- orthorhombic La₂GeTe (Pmmn): r2SCAN+rVV10 CIELAB lightness L* 65, redness (a*) 0.00, CIE 1976 b* coordinate -1, chroma in the CIE L*a*b* colour space 1